Calculated properties

Crystal, Space group, Theory, Remark, Magnetic moment [Bohr magnetons per atom]
SrWP2, P31m, r2SCAN+rVV10, -, 0.00
Li4FePt5, P-6m2, r²SCAN, the magnetic order is undecided, 0.00
CsSnIBr2, P4/mbm, r²SCAN, -, 0.00
Hg4OF2, Fdd2, r2SCAN+rVV10, -, 0.00
lanthanum oxyselenide, C2/m, r2SCAN+D4, -, 0.00
Cs2AgInCl6 double perovskite, Fm-3m, r2SCAN+rVV10, -, 0.00
Sr3Ge2N2, P21/m, GGA-PBE, -, 0.00
BaSrTaMoO6, P4/nmm, r²SCAN, -, 0.00